Computed values

Crystal & Space group & Case & Theory & Heat-carrier mean free path (median) [nm] & Median phonon group velocity (heat-carrying modes) [km/s] & Median phonon lifetime (heat-carrying modes) [ps] \\
\hline
O3-NaRhO$_2$ & - & temp. 300 K & r2SCAN meta-GGA & 72 & 3.8 & 18 \\
MgNi$_2$O$_4$ & I4$_1$/a & temp. 300 K & r²SCAN+U & 94 & 4.1 & 20 \\
Zr$_2$FePdBi$_2$ & I-42d & temp. 300 K & r2SCAN meta-GGA & 63 & 2.2 & 23 \\
TlTaWO6 & Ima2 & at 300 K & r2SCAN meta-GGA & 2.7 & 2.4 & 1.1 \\
ZnP$_3$ & Pmmn & temp. 300 K & r2SCAN meta-GGA & 91 & 3.4 & 26 \\
Cu$_3$VTeS$_3$ & R3m & temp. 300 K & r2SCAN meta-GGA & 110 & 2.1 & 50 \\
NiGaCr$_4$S$_8$ & F-43m & temp. 300 K & r2SCAN meta-GGA & 120 & 3.3 & 28 \\
cubic dicalcium silicide & - & temp. 600 K & r2SCAN meta-GGA & 17 & 3.8 & 4.2 \\
Cs$_3$Er$_2$Br$_9$ & R-3c & temp. 300 K & r²SCAN+rVV10 & 6.5 & 1.2 & 4.3 \\
SrAl$_2$Se$_2$S$_2$ & Cccm & temp. 300 K & r²SCAN+rVV10 & 23 & 2.3 & 9.8 \\
Cu$_3$Nb$_2$O$_8$ & P-1 & temp. 300 K & r2SCAN meta-GGA & 14 & 2.6 & 4.7 \\
CaMg$_2$Ga$_2$N$_4$ & Cm & temp. 300 K & r2SCAN meta-GGA & 45 & 3.8 & 11 \\